First-principles data

DFT (PBEsol) predicts that Cd3SSeTe (P3m1) has a volume of the conventional unit cell of 172.9 Å³, a number of atoms in the cell of 6 and a volume per atom of 28.82 Å³.

rev-vdW-DF2 gives Al4AuPd2 (Cmmm, orthorhombic) a unit cell volume of 224.7 Å³, a number of formula units Z of 2 and a volume per atom of 16.05 Å³.